DFT results

According to PBEsol+DMFT at 600 K with a fixed double counting, paramagnetic, hexagonal Cr4GaGeC2 (P-6m2, #187) (double counting: fixed, bands: pbesol, kelvin: 600) has a DMFT gap in the paramagnetic phase of 0.0 eV, a DFT+DMFT mass enhancement factor of 1.70, a linear specific-heat coefficient γ (DMFT, per f.u.) of 31.8 mJ/(mol K²), a largest long-lived local moment along one axis in paramagnetic DMFT of 0.70 μ_B and a largest instantaneous local magnetic moment along one axis from DMFT of 2.09 μ_B.

According to PBEsol+DMFT at 600 K with a fixed double counting, paramagnetic, tetragonal MnFeAl2 (P4/mmm, #123) has a DMFT gap in the paramagnetic phase of 0.0 eV, a largest instantaneous local magnetic moment along one axis from DMFT of 3.00 μ_B and a largest long-lived local moment along one axis in paramagnetic DMFT of 2.63 μ_B.